Simulation summary

formula; space group; theory; result
PbCsCl2F; P4/mmm; r²SCAN; unit cell volume (Z = 1) 158.6 Å³
AgAuCaLa; F-43m; r2SCAN+SOC; "cell volume (16 atoms) 408.1 Å³; volume per atom 25.51 Å³"
α-Sn; Fd-3m; MACE-MPA-0 (machine-learned potential); "volume of the unit cell 286.4 Å³; number of atoms in the cell 8"
Ga2In2PNAs2; Pm; MS1; "cell volume 173.6 Å³; number of formula units Z 1"
NiMoO3; P6322; r2SCAN+U; volume of the conventional unit cell (Z = 2) 104.6 Å³
B8 MgTe; -; GGA-PBE; "cell volume 106.8 Å³; number of formula units Z 2; volume per atom 26.69 Å³"
NbTi2O5; Cc; r2SCAN+U; "volume of the unit cell 1072 Å³; number of formula units Z 12"
WGe2; Fmmm; PET-OMAD-S (machine-learned potential); "cell volume V 178.8 Å³; number of formula units Z 4"